We ran DFT-r2SCAN on monoclinic FeNi$_{2}$ in C2/m and found that its mean atoms-in-molecules (AIM) basin volume for Fe is 10.5 Å3 and its mean atoms-in-molecules (AIM) basin volume for Ni is 11.3 Å3. We ran DFT-r2SCAN on tetragonal SrAg$_{4}$Sn$_{2}$ in P4$_{2}$/mnm and found that its width of the hyperbolic region is 0.00 eV and its mean imaginary part of the interband dielectric function from 800 to 2500 nm is 35. We ran DFT-r2SCAN on the (221) surface of V6CoNi in Pm-3 (no spin) and found that its E$_{surf}$ is 3.21 J m⁻². We ran DFT-r2SCAN on tetragonal MgIn$_{5}$Ga in P4/mmm and found that its unscreened plasma energy of the conduction electrons is 7.91 eV, its minimum unscreened plasma energy over polarizations is 7.73 eV, its first (lowest) plasmon energy is 11.46 eV, its localized surface plasmon resonance quality factor −ε$_{1}$/ε$_{2}$ at 633 nm is 1.8, its solar absorptivity of the opaque material is 14 % and its VLT (10 nm film) is 13 %. When interstitial N in CdGeN2 in I-42d is calculated with r2SCAN with HSE06 band edges (remark: further charges may be stable), the E$_{CBM}$ - E(2+/3+) is 1.88 eV, the E(+/2+) - E$_{VBM}$ is 1.02 eV, the E$_{CBM}$ - E(+/2+) is 1.00 eV, the E(0/+) - E$_{VBM}$ is 1.85 eV and the E$_{CBM}$ - E(0/+) is 0.17 eV. When Cs3Nb2AsSe11 in Cc (on the r2SCAN+rVV10 structure) is calculated with CAM-B3LYP, the computed E$_{g}$ is 4.59 eV. We ran DFT (LDA) on a neutral Ag-on-Zn antisite in LaAg3Zn2 in P6/mmm (36-atom cell) and found that its density of states N(E) averaged over approximately E$_{F}$ ± 0.4 eV is 0.553 states/eV per atom. We ran DFT-r2SCAN on oxyapatite (Ca$_{10}$O(PO$_{4}$)$_{6}$) and found that its formation energy is -3.14 eV/atom. We ran r2SCAN+U on tetragonal BaLaMnO$_{4}$ in I4mm and found that its logarithmic volume derivative of the magnetic moment is 0.14 and its incompressibility K is 115 GPa. When RbC6HO4Cl2·2H2O in P21/c is calculated with r2SCAN+rVV10, the splitting of the top two valence bands is 0.00 eV. When the Al$_{0.25}$Ga$_{0.75}$P$_{0.3125}$Sb$_{0.6875}$–InP heterointerface, pseudomorphic on InP(001) is calculated with HSE06 + spin-orbit coupling, the ΔE$_{v}$ (Al$_{0.25}$Ga$_{0.75}$P$_{0.3125}$Sb$_{0.6875}$ relative to InP) is 0.836 eV and the computed E$_{g}$(InP) is 1.384 eV. When rhombohedral LaRh$_{4}$O$_{8}$ in R$\bar{3}$m is calculated with DFT-r2SCAN, the shear modulus is 58.1 GPa, the modulus of elasticity is 150 GPa, the negative ratio of transverse to axial strain is 0.29, the mass per unit volume is 6.32 g cm⁻³, the incompressibility K is 109 GPa and the universal elastic anisotropy (A$_{U}$) is 1.6. When trigonal La$_{2}$Rh$_{12}$Sb$_{7}$ in P$\bar{3}$ is calculated with DFT-r2SCAN, the La-site V$_{zz}$ is -0.73 ×10²¹ V/m², the asymmetry parameter of the electric field gradient at La is 0.00, the absolute value of the nuclear quadrupole coupling constant of lanthanum is 3.62 MHz and the frequency of the uppermost La NQR line is 0.775 MHz. When a (10$\bar{1}$)-oriented surface of monoclinic disilver carbonate (outermost layer 2 O, subsurface C, from the bulk band edges) is calculated with DFT-HSE06, the surface EA is 4.02 eV. When cubic ZrIrCuAl in F$\bar{4}$3m is calculated with DFT-HSE06, the formation energy is -0.75 eV/atom. We ran DFT-r2SCAN on tetragonal Ni$_{5}$PtSn$_{2}$ in I4/mmm and found that its volume-normalised absorption cross-section of a small spherical particle in water over 400–700 nm is 18 μm²/μm³ and its volume-normalised absorption cross-section of a small spherical particle in water over 700–1350 nm is 2.8 μm²/μm³. When cubic YCo$_{4}$Ga in F$\bar{4}$3m (-1% axial strain in the [001] direction) is calculated with PET-OMat-S (machine-learned potential) (remark: without LO-TO splitting), the highest Γ-point phonon frequency is 299 1/cm. We ran DFT-r2SCAN on tetragonal Tb$_{5}$Au$_{2}$Bi in I4/mcm and found that its free-carrier plasma frequency is 2.23 eV, its root-mean-square Fermi velocity is 2.51 ×10⁵ m/s, its λ × ρ$_{0}$ is 26.4 ×10⁻¹⁶ Ω m², its smallest principal plasma frequency is 2.10 eV, its max. plasma freq. is 2.47 eV and its product of bulk resistivity and mean free path (ρ$_{0λ}$) along the optimal axis is 23.1 ×10⁻¹⁶ Ω m². We ran r2SCAN+D3(BJ) on AlTe in P-3m1 and found that its volume is 31.4 Å3/atom. We ran HSE06+BSE on RbK2LaBr6 in R3, #146 (on the lattice of RbK2LaI6) (remark: doubtful) and found that its ground-state direct-exciton binding energy is 2.251 eV and its 589 nm refractive index with excitonic contributions included is 1.733. When monoclinic SrSnGeO$_{5}$ in C2/c is calculated with DFT-r2SCAN (remark: without LO-TO splitting), the highest Γ-point phonon frequency is 829 1/cm. When CuInMo2O8 in C2/c is calculated with DFT-r2SCAN, the frequency of the highest phonon mode is 859 1/cm, the DOS-weighted average phonon frequency ω$_{av}$ is 365 1/cm, the equivalent Debye temperature for the first phonon frequency moment is 701 K, the width of the widest forbidden frequency range between phonon bands is 39 1/cm, the vibrational zero-point energy is 68.0 meV atom⁻¹ and the c$_{v}$ at 298 K is 0.454 J g⁻¹ K⁻¹. When tetragonal WPd$_{2}$Au in P4/mmm is calculated with DFT-r2SCAN, the worst-axis resistivity scaling figure of merit ρ$_{0}$ × λ is 13.1 ×10⁻¹⁶ Ω m². When orthorhombic Ta-Ti-W-Mo compound Ta4TiWMo10 in Cmmm is calculated with PET-OMat-S (machine-learned potential), the formation energy is -0.14 eV/atom.